First-principles data

InAuY₂ (Fm3̄m)
functional: r2SCAN
Bader partial charge averaged over Y sites: 1.63 e
Bader partial charge averaged over Au sites: -1.79 e
Bader partial charge averaged over In sites: -1.48 e

Sr3Co4Ge4 (I-43m)
functional: r2SCAN
Bader partial charge averaged over Sr sites: 1.32 e
Bader partial charge averaged over Co sites: -0.21 e
Bader partial charge averaged over Ge sites: -0.78 e

C₄H₅CoN₉ (P2₁/c)
functional: r2SCAN+rVV10
Bader partial charge averaged over Co sites: 1.35 e
Bader partial charge averaged over C sites: 0.70 e
Bader partial charge averaged over N sites: -0.60 e
Bader partial charge averaged over H sites: 0.25 e

Tl4SeS2 (Cmcm)
functional: r2SCAN+rVV10
Bader partial charge averaged over Tl sites: 0.62 e
Bader partial charge averaged over Se sites: -0.69 e
Bader partial charge averaged over S sites: -0.89 e

IrCdCl₆ (C2)
functional: r2SCAN+rVV10
Bader partial charge averaged over Cd sites: 1.20 e
Bader partial charge averaged over Ir sites: 1.23 e
Bader partial charge averaged over Cl sites: -0.41 e

AlIn₂P₃ (I4̄m2)
functional: r2SCAN
Bader partial charge averaged over In sites: 0.96 e
Bader partial charge averaged over Al sites: 2.17 e
Bader partial charge averaged over P sites: -1.37 e

GaPd₆As (P4/mmm)
functional: r2SCAN
Bader partial charge averaged over Pd sites: -0.15 e
Bader partial charge averaged over Ga sites: 0.68 e
Bader partial charge averaged over As sites: 0.21 e

Ta₆Th₂O₁₉ (P6₃/mcm)
functional: r2SCAN
Bader partial charge averaged over Th sites: 2.81 e
Bader partial charge averaged over Ta sites: 3.07 e
Bader partial charge averaged over O sites: -1.27 e

NH₄CoPO₄·H₂O (Pnma)
functional: r2SCAN+U+rVV10
Bader partial charge averaged over N sites: -1.22 e
Bader partial charge averaged over H sites: 0.55 e
Bader partial charge averaged over Co sites: 1.46 e
Bader partial charge averaged over P sites: 3.86 e
Bader partial charge averaged over O sites: -1.48 e

AgPt₉V₂ (P4/mmm)
functional: r2SCAN
Bader partial charge averaged over V sites: 1.44 e
Bader partial charge averaged over Pt sites: -0.35 e
Bader partial charge averaged over Ag sites: 0.28 e

CuMgSi (P4/nmm)
functional: r2SCAN
Bader partial charge averaged over Mg sites: 1.61 e
Bader partial charge averaged over Cu sites: -0.42 e
Bader partial charge averaged over Si sites: -1.18 e

PbKRb₂Br₆ (P2₁/c)
functional: r2SCAN+rVV10
Bader partial charge averaged over Rb sites: 0.86 e
Bader partial charge averaged over K sites: 0.83 e
Bader partial charge averaged over Pb sites: 1.31 e
Bader partial charge averaged over Br sites: -0.64 e

Sc4Ru2PtSn (R-3m)
functional: r2SCAN
Bader partial charge averaged over Sc sites: 1.54 e
Bader partial charge averaged over Ru sites: -1.52 e
Bader partial charge averaged over Pt sites: -2.02 e
Bader partial charge averaged over Sn sites: -1.10 e

SnMgO₃ (Pnma)
functional: r2SCAN
Bader partial charge averaged over Mg sites: 1.76 e
Bader partial charge averaged over Sn sites: 2.58 e
Bader partial charge averaged over O sites: -1.45 e

CuPt₃Sc₃Ge₂ (P6̄2m)
functional: r2SCAN
Bader partial charge averaged over Sc sites: 1.64 e
Bader partial charge averaged over Pt sites: -1.16 e
Bader partial charge averaged over Cu sites: -0.04 e
Bader partial charge averaged over Ge sites: -0.70 e

MnNiIr6 (P4/mmm)
functional: r2SCAN
Bader partial charge averaged over Mn sites: 1.01 e
Bader partial charge averaged over Ni sites: 0.44 e
Bader partial charge averaged over Ir sites: -0.24 e

ZnFeMn (I4mm)
functional: r2SCAN
Bader partial charge averaged over Mn sites: 0.26 e
Bader partial charge averaged over Fe sites: -0.05 e
Bader partial charge averaged over Zn sites: -0.22 e

Cr₂MnLi₃Se₆ (C2/m)
functional: r2SCAN
Bader partial charge averaged over Li sites: 0.90 e
Bader partial charge averaged over Mn sites: 1.22 e
Bader partial charge averaged over Cr sites: 1.29 e
Bader partial charge averaged over Se sites: -1.08 e

SnPtLu (P6̄2m)
functional: r2SCAN
Bader partial charge averaged over Lu sites: 1.72 e
Bader partial charge averaged over Pt sites: -1.82 e
Bader partial charge averaged over Sn sites: 0.10 e

Heusler SnHfRu₂
functional: r2SCAN
Bader partial charge averaged over Ru sites: -1.02 e
Bader partial charge averaged over Hf sites: 1.64 e
Bader partial charge averaged over Sn sites: 0.39 e

GaNi₃La (Imma)
functional: r2SCAN
Bader partial charge averaged over La sites: 1.50 e
Bader partial charge averaged over Ni sites: -0.47 e
Bader partial charge averaged over Ga sites: -0.08 e

GaSi₃C₃N (Pm)
functional: r2SCAN
Bader partial charge averaged over Ga sites: 1.46 e
Bader partial charge averaged over Si sites: 2.92 e
Bader partial charge averaged over C sites: -2.71 e
Bader partial charge averaged over N sites: -2.11 e

GaSr₃N₃ (Pnma)
functional: r2SCAN
Bader partial charge averaged over Sr sites: 1.40 e
Bader partial charge averaged over Ga sites: 1.28 e
Bader partial charge averaged over N sites: -1.83 e

C13H16N2O4 (P-1)
functional: r2SCAN+rVV10
Bader partial charge averaged over C sites: 0.37 e
Bader partial charge averaged over H sites: 0.08 e
Bader partial charge averaged over O sites: -1.19 e
Bader partial charge averaged over N sites: -0.70 e